Task: estimate the r2SCAN meta-GGA result for Y3Zr2N4 (space group C2/m) (rich: N).
Answer: surface energy of the most stable facet and termination in the N-rich limit 1.26 J m-2 and work function Φ for the most stable facet and termination at the N-rich limit 2.71 eV